DFT results

With r²SCAN+U+rVV10 shifted to the HSE06 gap, we obtain for trigonal CsTlMoBr6 (P-31c, No. 163) a theoretical energy difference ΔE (absorption onset minus band gap) of 0.39 eV, a photon energy hν at the 10 per micron onset of direct absorption of 1.51 eV, a direct absorption coefficient at 589 nm of 3.2 per μm and a limiting efficiency of a 0.5-micrometre-thick solar cell based on the direct absorption spectrum of 20.1 %.
Calculations on orthorhombic Mg5TeSe4 (Immm, No. 71) ((100) biaxial strain, ε = +2%) with mTASK yield a harmonic mean of the directional hole effective masses of 0.452 m_0.
With DFT (r2SCAN), we obtain for monoclinic TlHSeO4 (P2_1/m, No. 11) a Tl-site Vzz of -4.43 ×10²¹ V/m², an asymmetry parameter of the electric field gradient at Tl of 0.42, a H-site Vzz of 0.45 ×10²¹ V/m², an asymmetry parameter of the electric field gradient at H of 0.97, a H quadrupolar coupling constant CQ (absolute value) of 0.031 MHz and a H NQR frequency ν_NQR (highest line) of 0.031 MHz.
With r²SCAN+rVV10, we obtain for Pm-3m SmRh(110) on R32 Ga7Te10(01-12) (remark: this method failed a lab check: work of separation) an interfacial work of separation of 1.84 J/m².
With DFT (r2SCAN), we obtain for cubic Np3As4 (I-43d, No. 220) a mean Np Bader volume of 20.8 Å^3 and a mean As Bader volume of 25.2 Å^3.
With r²SCAN+D4, we obtain for a (01-15)-oriented surface of rhombohedral Sb8Te3 (R-3m, No. 166) a surface energy of 0.44 J/m².
With DFT (r2SCAN), we obtain for a V_Nb^{0} center in orthorhombic Nb2O5 (P2_12_12_1, No. 19) (lattice site 4a (0.08 0.05 0.24), μ_Nb at the Nb-rich limit) an unrelaxed defect formation energy of 18.61 eV and a ΔM_tot of 1 Bohr magnetons.
Calculations on NbWSSe3 (P3m1) with HSE06+D3(BJ) yield a theoretical Eg of 0.00 eV.
With r²SCAN+rVV10, we obtain for CuAl2(211) on InGaSb2(100) [zincblende (110)] (remark: this method failed a lab check: work of separation) an interfacial work of separation of 1.10 J/m².
Calculations on tetragonal Sc2RuC2 (P4/mbm, No. 127) with DFT (r2SCAN) yield a density of states at the Fermi level of 0.22 per eV per atom.
With DFT (r2SCAN), we obtain for monoclinic Li3Tl2Br5 (C2/m, No. 12) a smallest first-neighbour distance of bromine of 2.502 Å and a longest Br–neighbour distance in the first coordination sphere of 2.847 Å.
With r²SCAN+rVV10 shifted to the HSE06 gap, we obtain for CsNbOCl4 (C2) a refractive index at 589 nm for light polarized along b of 1.91, a n(589 nm) at 43° from c of 2.02 and an index of refraction at 589 nm along a principal axis tilted 21° from a of 2.06.
Calculations on In2Ge2O7(010) on rhombohedral Ga2O3(0001) with r²SCAN+rVV10 yield an interfacial work of separation of 1.90 J/m², a shortest film–substrate distance of 1.85 Å and an interface dipole potential of 0.25 eV.
Calculations on a Rh_Ca^{0} center in rhombohedral Ca2Rh3P (R-3m, No. 166) (24-site supercell) with hybrid DFT (HSE06) yield a mean density of states in a window of roughly ±0.4 eV centred on EF of 0.458 states/eV per atom.
With DFT (r2SCAN), we obtain for orthorhombic Pd5Al2Si (Pbam, No. 55) an ε2 at 3 eV excluding the intraband (Drude) term of 8.6 and an ε2 at 5 eV excluding the intraband (Drude) term of 6.4.
Calculations on tetragonal TaAs (I4_1md, No. 109) (at p = 12 GPa) with DFT-PBEsol yield a volumetric strain of -5.478 %.